1. Hg4TeSe2S (No. 111): PET-OMat-S+D3(BJ) (machine-learned potential) unit cell volume 239.8 Å³, number of formula units Z 1
2. K14Cd9Tl21 (No. 189): r²SCAN unit cell volume 1503 Å³, number of formula units Z 1
3. fluorite-type cobalt disilicide (No. 225): r²SCAN volume of the conventional unit cell (Z = 4) 150.0 Å³
4. Cd3Zn3S4Se2 (No. 156): LDA cell volume V 270.3 Å³, number of formula units Z 1, volume per atom 22.52 Å³
5. cubic perovskite CsCdBr3 (Pm-3m): PET-OMAD-S (machine-learned potential) volume of the conventional unit cell (Z = 1) 164.9 Å³
6. BeGaAsTe (No. 31): r2SCAN+rVV10 volume of the unit cell (8 atoms) 179.4 Å³, volume per atom 22.42 Å³
7. Zr4I5Br3 (No. 6): HSEsol unit cell volume (12 atoms) 361.0 Å³
8. CaTiSe3 (Pm-3m): r²SCAN unit cell volume 123.2 Å³, number of atoms in the cell 5, volume per atom 24.64 Å³
9. ThTi2N4 (No. 227): r²SCAN conventional cell volume (Z = 8) 728.6 Å³
10. MgB2SeS3 (No. 8): optPBE-vdW cell volume V 258.5 Å³, number of formula units Z 2, volume per atom 18.47 Å³
11. HfNbSn (No. 107): PBEsol volume of the conventional unit cell 119.0 Å³, number of formula units Z 2, volume per atom 19.83 Å³
12. Hf3TaC2N2 (No. 166): PBEsol cell volume (hexagonal axes) 274.7 Å³, number of atoms in the cell 24